Calculated properties

- Sc-Ni-Zn compound Sc₃Ni₂Zn in P4/mmm: SevenNet-l3i5 (machine-learned potential) cell volume (Z = 1) 101.9 Å³
- cobalt palladium silicide CoPd₅Si₂ in P4̄: r²SCAN unit cell volume (Z = 4) 448.3 Å³